DFT results

At the r2SCAN level, SnGaO2F (space group P4mm) shows a density of states effective mass for electrons of 0.67 m_0, an effective density of states for electrons at T = 300 K of 1.4e+19 cm^-3, an energy separation to the next conduction band of 1.15 eV, a valence-band hole effective mass of 1.7 m_0, a hole density-of-states effective mass of 4.2 m_0 and an effective density of states in the valence band at 300 K of 2.1e+20 cm^-3.
At the r2SCAN level, AgHoFr2F6 (space group Fm-3m) shows an energy separation ΔE to the next valence band of 0.00 eV.